DFT results

According to r2SCAN-L, BaAg2SnSi (I4mm) has a V/N of 24.5 Å³/atom. At the DFT-PBEsol level, Ba2MgSb2 (Cmc2_1) shows a lowest zone-centre optic mode frequency (negative when imaginary) of 49.03 cm^-1. According to r2SCAN+rVV10 shifted to the HSE06 gap, CsUS3 (P6_3/mmc) has a theoretical energy difference ΔE (absorption onset minus band gap) of 0.02 eV, a lowest photon energy with direct absorption coefficient α_dir ≥ 10 μm⁻¹ of 2.46 eV, a direct optical absorption coefficient α at λ = 589 nm of 0.55 per μm and an ideal solar conversion efficiency of a 0.5 micron thick PV cell without phonon-assisted absorption of 16.5 %. According to DFT-r2SCAN, Y6GaP2Se3 (C2/m) has a ħω_p (intraband, unscreened) of 3.08 eV, a lowest of the three principal unscreened plasma energies of 2.75 eV, a first (lowest) plasmon energy of 16.24 eV, a solar energy absorption of an opaque layer of 62 %, a luminous transmittance T_lum for a 10 nm thin film of 58 % and a spectral width of the hyperbolic regime of 0.00 eV. At the rigid-ion Morse (force field) level, MgZnO2 (I4_1/amd) (ε_[001] = -1.6%, uniaxial) shows an E_strained − E_unstrained of 2.021 meV/atom and a stress along the uniaxial loading direction (positive for tension) of -4.498 GPa. According to DFT-HSE06, an O interstitial in Y4Hf3O12 (P-1) has an E(2+/+) - E_VBM of 0.69 eV, an E_CBM - E(2+/+) of 5.43 eV, an E(+/0) - E_VBM of 0.76 eV, an E_CBM - E(+/0) of 5.36 eV, an E(0/2-) - E_VBM of 1.79 eV and an E_CBM - E(0/2-) of 4.33 eV. According to DFT-r2SCAN, GaTa2V2Se8 (Imm2) has a saturation magnetization of 0.041 T. According to DFT-r2SCAN, CaZn2 (P6_3/mmc) has an ε″ (interband, 3 eV) of 5.2 and an ε″ (interband, 5 eV) of 5.9. According to DFT-r2SCAN, WMn4Al (F-43m) has a modulus of rigidity (G) of 98.4 GPa, a modulus of elasticity in tension of 245 GPa, a Poisson's coefficient ν of 0.25, a ρ of 9.41 g cm⁻³, a bulk modulus B of 162 GPa and a universal anisotropy index A^U of 0.03. According to DFT-HSE06, Ba4Y2Fe2O11 (Pmc2_1) has a theoretical band gap E_g of 1.84 eV. At the r2SCAN+rVV10 level, C19H13IN2O2 (P2_1) shows a theoretical minimum vertical gap between the valence and conduction bands of 2.77 eV and a theoretical electronic band gap E_g with SOC included of 2.74 eV. At the SCAN level, Y2Si2O7 (Fd-3m) shows an electron effective mass of 1.30 m_e.